r2SCAN run on LuBiO2 (No. 166) finished: conventional cell volume (hexagonal axes, 12 atoms) = 210.1 Å³
r2SCAN run on TiTaCo (No. 69) finished: conventional cell volume = 359.1 Å³, number of atoms in the cell = 24
PBEsol run on NiCoGe4 (No. 65) finished: conventional cell volume = 198.3 Å³, number of formula units Z = 2
PBEsol run on KCuO (I4/mmm) finished: conventional cell volume (Z = 8) = 464.5 Å³